DFT results

1. Ba2ZnSi2O7 [C2/c, No. 15]: r2SCAN meta-GGA wavenumber of the most intense infrared band 895 cm⁻¹, intensity of the strongest infrared line 1414 km/mol, total integrated IR intensity 7133 km/mol, maximum polar-mode LO frequency ωLO 1051 cm⁻¹
2. SbSiSe3 [R-3, No. 148]: r2SCAN+rVV10 and r2SCAN wavenumber of the most intense infrared band 92 cm⁻¹, intensity of the strongest infrared line 1092 km/mol, total integrated IR intensity 2212 km/mol, maximum polar-mode LO frequency ωLO 421 cm⁻¹
3. Cu2ZnSiSe2S2 [C2]: r2SCAN meta-GGA wavenumber of the most intense infrared band 479 cm⁻¹, intensity of the strongest infrared line 514 km/mol, total integrated IR intensity 1937 km/mol, maximum polar-mode LO frequency ωLO 502 cm⁻¹
4. Y2CuB4O10 [P21/c, No. 14]: r2SCAN and HSE06 wavenumber of the most intense infrared band 1118 cm⁻¹, intensity of the strongest infrared line 3707 km/mol, total integrated IR intensity 15983 km/mol, maximum polar-mode LO frequency ωLO 1295 cm⁻¹
5. Cd3BeO4 [Pmn21, No. 31]: r2SCAN meta-GGA wavenumber of the most intense infrared band 607 cm⁻¹, intensity of the strongest infrared line 958 km/mol, total integrated IR intensity 5172 km/mol, maximum polar-mode LO frequency ωLO 763 cm⁻¹
6. ZnBeSe2 [Cm, No. 8]: r2SCAN meta-GGA wavenumber of the most intense infrared band 427 cm⁻¹, intensity of the strongest infrared line 333 km/mol, total integrated IR intensity 1403 km/mol, maximum polar-mode LO frequency ωLO 532 cm⁻¹
7. Ti2Sn3O10 [Cmm2]: r2SCAN meta-GGA wavenumber of the most intense infrared band 355 cm⁻¹, intensity of the strongest infrared line 4706 km/mol, total integrated IR intensity 20224 km/mol, maximum polar-mode LO frequency ωLO 781 cm⁻¹
8. InGaSnO5 [P2/m, No. 10]: r2SCAN meta-GGA wavenumber of the most intense infrared band 586 cm⁻¹, intensity of the strongest infrared line 612 km/mol, total integrated IR intensity 5209 km/mol, maximum polar-mode LO frequency ωLO 766 cm⁻¹
9. cubic perovskite neodymium aluminum oxide [Pm-3m, No. 221]: r2SCAN meta-GGA wavenumber of the most intense infrared band 437 cm⁻¹, intensity of the strongest infrared line 2086 km/mol, total integrated IR intensity 4567 km/mol, maximum polar-mode LO frequency ωLO 786 cm⁻¹
10. Sr6TeSe5 [C2/m]: r2SCAN+rVV10 and r2SCAN wavenumber of the most intense infrared band 131 cm⁻¹, intensity of the strongest infrared line 502 km/mol, total integrated IR intensity 2267 km/mol, maximum polar-mode LO frequency ωLO 201 cm⁻¹
11. Mg3Ni5O8 [R-3m, No. 166]: r2SCAN+U and HSE06 wavenumber of the most intense infrared band 396 cm⁻¹, intensity of the strongest infrared line 4767 km/mol, total integrated IR intensity 9145 km/mol, maximum polar-mode LO frequency ωLO 647 cm⁻¹
12. InNbO3 [R-3]: r2SCAN meta-GGA wavenumber of the most intense infrared band 536 cm⁻¹, intensity of the strongest infrared line 2253 km/mol, total integrated IR intensity 6396 km/mol, maximum polar-mode LO frequency ωLO 770 cm⁻¹
13. GaF3 [R-3c]: r2SCAN meta-GGA wavenumber of the most intense infrared band 569 cm⁻¹, intensity of the strongest infrared line 339 km/mol, total integrated IR intensity 1075 km/mol, maximum polar-mode LO frequency ωLO 666 cm⁻¹
14. Al(TeO3)F [P21/c, No. 14]: r2SCAN meta-GGA wavenumber of the most intense infrared band 631 cm⁻¹, intensity of the strongest infrared line 812 km/mol, total integrated IR intensity 4522 km/mol, maximum polar-mode LO frequency ωLO 836 cm⁻¹
15. NaYMgWO6 [P21, No. 4]: r2SCAN meta-GGA wavenumber of the most intense infrared band 356 cm⁻¹, intensity of the strongest infrared line 839 km/mol, total integrated IR intensity 8889 km/mol, maximum polar-mode LO frequency ωLO 893 cm⁻¹
16. sodium rhodium nitrite [R-3m, No. 166]: r2SCAN meta-GGA wavenumber of the most intense infrared band 1462 cm⁻¹, intensity of the strongest infrared line 3652 km/mol, total integrated IR intensity 8959 km/mol, maximum polar-mode LO frequency ωLO 1538 cm⁻¹
17. vanadium antimonate [I41md, No. 109]: r2SCAN+U and HSE06 wavenumber of the most intense infrared band 620 cm⁻¹, intensity of the strongest infrared line 1662 km/mol, total integrated IR intensity 5314 km/mol, maximum polar-mode LO frequency ωLO 789 cm⁻¹
18. Na3IrH6 [Pnma]: r2SCAN meta-GGA wavenumber of the most intense infrared band 1624 cm⁻¹, intensity of the strongest infrared line 2809 km/mol, total integrated IR intensity 8270 km/mol, maximum polar-mode LO frequency ωLO 2142 cm⁻¹
19. K3BAs2 [C2/c, No. 15]: r2SCAN+rVV10 and r2SCAN wavenumber of the most intense infrared band 996 cm⁻¹, intensity of the strongest infrared line 1413 km/mol, total integrated IR intensity 1955 km/mol, maximum polar-mode LO frequency ωLO 1029 cm⁻¹
20. La2MgRuO6 [R-3]: r2SCAN and HSE06 wavenumber of the most intense infrared band 361 cm⁻¹, intensity of the strongest infrared line 2193 km/mol, total integrated IR intensity 9400 km/mol, maximum polar-mode LO frequency ωLO 708 cm⁻¹
21. nickelaustinite CaNi(AsO4)(OH): r2SCAN+U and HSE06 wavenumber of the most intense infrared band 3500 cm⁻¹, intensity of the strongest infrared line 1168 km/mol, total integrated IR intensity 5681 km/mol, maximum polar-mode LO frequency ωLO 3528 cm⁻¹
22. Li8Ta2O9 [P-1]: r2SCAN meta-GGA wavenumber of the most intense infrared band 612 cm⁻¹, intensity of the strongest infrared line 897 km/mol, total integrated IR intensity 14916 km/mol, maximum polar-mode LO frequency ωLO 842 cm⁻¹
23. manganous iodide [P-3m1, No. 164]: r2SCAN+U+rVV10 and HSE06 wavenumber of the most intense infrared band 120 cm⁻¹, intensity of the strongest infrared line 316 km/mol, total integrated IR intensity 366 km/mol, maximum polar-mode LO frequency ωLO 201 cm⁻¹
24. BaSn(PO4)2 [C2/m, No. 12]: r2SCAN meta-GGA wavenumber of the most intense infrared band 965 cm⁻¹, intensity of the strongest infrared line 2356 km/mol, total integrated IR intensity 8480 km/mol, maximum polar-mode LO frequency ωLO 1202 cm⁻¹